Simulation summary

At the DFT (PBEsol) level, MnH₂ (manganese dihydride) in I4/mmm (remark: not the ground state; doubtful) shows a magnetocrystalline anisotropy per atom (positive favours an easy axis over an easy plane) of -0.158 meV/atom and a magnetocrystalline anisotropy energy per unit volume (positive values favor an easy axis) of -4.455 MJ/m³.